Task: estimate the DFT (r2SCAN) result for AgAuIn2 (space group P4/mmm) (at 10 GPa).
Answer: lowest ω_opt(Γ) (< 0 if imaginary) 69.46 cm-1

Task: estimate the PET-OMat-S (machine-learned potential) result for K2Li2SnSe4 (space group C2/m, monoclinic).
Answer: lowest ω_opt(Γ) (< 0 if imaginary) 59.51 cm-1

Q: What does DFT (r2SCAN) give for In3Al2P2Sb3 (space group R3m, rhombohedral) (+1.5% uniaxial deformation along [1-100])?
A: The lowest ω_opt(Γ) (< 0 if imaginary) is 27.90 cm-1.

Q: What does DFT (LDA) give for TiS (space group P-6m2, hexagonal)?
A: The lowest ω_opt(Γ) (< 0 if imaginary) is 348.8 cm-1.